DFT results

* In7SrK2 (space group Cmcm): r²SCAN volume per atom 30 Å³/atom
* ZnCu2GeS2Te2 (space group C2), -1.2% (001) biaxial strain: HSEsol+SOC theoretical minimum direct band gap 0.957 eV
* TaGe2 on ZnSe(001): r²SCAN interface energy 0.96 J m-2
* scheelite zirconium germanate, vacancy on the Ge sublattice (V_Ge): r2SCAN with HSE06 band edges E_ZPL (electron capture, initial charge -2) 3.12 eV, classical barrier for electron capture by multiphonon emission at a center of charge -2 0.00 eV